Computed values

[r2SCAN+rVV10] 1L h-BN supported on AuAl₂(111): unrelaxed work of separation = 0.337 J/m², spacing = 3.19 Å, work function of the contact = 4.343 eV, change of vacuum level on adding the sheet = -0.882 eV
[N12] Au₂In₃Sb₂ in Fmm2, under 2 GPa pressure: density of states within about 0.2 eV of the Fermi level = 0.409 states/eV per atom
[r2SCAN+rVV10 shifted to the HSE06 gap] RbAgCaCl4 in P21/m: refractive index at long wavelengths = 1.71, electronic permittivity = 2.93, refractive index at 589 nm = 1.74, birefringence at long wavelengths = 0.046, birefringence at 589 nm = 0.049, Abbe number = 42
[r2SCAN meta-GGA] La₂Ag₃In₅ in Cmc2₁: states at the Fermi level = 0.41 per eV per atom
[r2SCAN meta-GGA] Nb4InC2N in P-6m2: unscreened plasma energy of free electrons = 4.37 eV, least unscreened plasma energy over polarisations = 2.64 eV, lowest plasmon = 17.62 eV, sunlight absorbed by an opaque piece = 45 %, daylight through a 10 nm film = 22 %, width of hyperbolic range = 0.00 eV
[PBEsol+DMFT at 600 K with a fixed double counting, paramagnetic] MgCoCu in P4̄m2, double counting: fixed, bands: pbesol, kelvin: 600: paramagnet's gap by DMFT = 0.0 eV, mass enhancement by DMFT = 1.93, electronic heat capacity coefficient γ by DMFT, per formula unit = 24.7 mJ/(mol K²), paramagnet's largest lasting local moment along one axis by DMFT = 0.64 μB, largest instantaneous local moment along one axis by DMFT = 1.50 μB
[HSE06 hybrid DFT] GaScO₃ in R3m, using the GaAlO₃ cell parameters: calculated smallest direct gap = 4.950 eV
[r2SCAN meta-GGA] Cu₃Al₂ in R3̄m: elastic constant (C11) = 271 GPa, elastic constant (C12) = 102 GPa, elastic constant (C13) = 58.1 GPa, elastic constant (C33) = 304 GPa, elastic constant (C44) = 47.0 GPa, elastic constant (C14) = -52.1 GPa
[r2SCAN+rVV10 shifted to the HSE06 gap] Na₃TlAt₄ in Cmmm: refractive index at long wavelengths = 2.15, electronic permittivity = 4.60, refractive index at 589 nm = 2.27, birefringence at long wavelengths = 0.026, birefringence at 589 nm = 0.036, Abbe number = 12
[HSE06 + spin-orbit coupling] BaCuSi₂P₃ in P2₁/m, hole transport: highest power factor over relaxation time (with a coefficient of at least 100 microvolt per K, 300 K) = 5.3 ×10¹⁰ W/(m K² s)
[r2SCAN+rVV10 with HSE06 band edges] Sr₂TbAlSe₅ in Cmc2₁, Tb vacancy, defect formation energy minimized over growth conditions (remark: further charges may be stable): formation energy with Fermi level at valence band top (charge +3) = 0.98 eV, formation energy with Fermi level at valence band top (charge +2) = 1.21 eV, formation energy with Fermi level at valence band top (charge +1) = 1.43 eV, formation energy with Fermi level at valence band top (charge -1) = 3.32 eV, formation energy with Fermi level at valence band top (charge -2) = 4.25 eV, formation energy with Fermi level at valence band top (charge -3) = 5.73 eV
[MACE-MPA-0 (machine-learned potential)] HfTe3 in P4/nmm: volume = 29.7 Å³/atom
[DFT-LDA] ScRh₂In in Fm3̄m: volume = 15.7 Å³/atom
[r2SCAN meta-GGA] KSrScSi₂O₇ in P2₁/c: field gradient Vzz (K) = -2.58 ×10²¹ V/m², field gradient's asymmetry (K) = 0.65, quadrupole coupling size (K) = 3.76 MHz, highest NQR line (K) = 2.00 MHz, field gradient Vzz (Sr) = -4.27 ×10²¹ V/m², field gradient's asymmetry (Sr) = 0.82
[HSE06 hybrid DFT] Sr₃PbHf₄Ge₄O₂₀ in C2: lattice thermal conductivity along a at 300 K by the Boltzmann equation in HSE06 = 1.49 W/(m K), lattice thermal conductivity along b at 300 K by the Boltzmann equation in HSE06 = 1.49 W/(m K), lattice thermal conductivity along c at 300 K by the Boltzmann equation in HSE06 = 1.53 W/(m K), free path beyond which half of the heat is carried at 300 K by the Boltzmann equation in HSE06 = 4.8 nm, mean lattice thermal conductivity with one isotope of each element at 300 K by the Boltzmann equation in HSE06 = 1.55 W/(m K), share of the heat-carrying phonons' scattering that is by four-phonon collisions at 300 K by the Boltzmann equation in HSE06 = 14.3 %
[r2SCAN meta-GGA] ordered Ba₀.₅Ca₀.₅Zr₄P₆O₂₄ in P1̄: distance to the next valence band = 0.00 eV
[r2SCAN+U] UNb2O7 in Cmcm: elastic constant (C11) = 367 GPa, elastic constant (C12) = 135 GPa, elastic constant (C13) = 131 GPa, elastic constant (C22) = 275 GPa, elastic constant (C23) = 124 GPa, elastic constant (C33) = 340 GPa
[r2SCAN meta-GGA] TiTa₅ in Cmmm: formation energy = 0.04 eV/atom
[r2SCAN meta-GGA] Sc₃Rh₂Au in P4/mmm: absorption of a small sphere in water (400 to 700 nm) = 24 μm²/μm³, absorption of a small sphere in water (700 to 1350 nm) = 6.3 μm²/μm³
[DFT (PBEsol)] Au₂CdSiS₄ in Pmn2₁: elastic Debye temperature = 173.3 K
[r2SCAN meta-GGA] Hf₂Pd₄Cu₃ in C2/m: states at the Fermi level = 0.44 per eV per atom
[r2SCAN+rVV10] SrPtSb₂ in Cmcm: states at the Fermi level per eV per atom of its element (Sr 4d) = 0.16, states at the Fermi level per eV per atom of its element (Pt 5d) = 0.23, states at the Fermi level per eV per atom of its element (Sb 5s) = 0.043, states at the Fermi level per eV per atom of its element (Sb 5p) = 0.31
[r2SCAN meta-GGA] Bi₆ZnO₈(SO₄)₂ in C2: quadrupole coupling size (S) = 3.25 MHz, highest NQR line (S) = 1.76 MHz
[r2SCAN+rVV10] hcp Lu(0001) on a zircon-type YVO₄(100) substrate: shortest distance across = 2.14 Å, interface dipole = -1.08 eV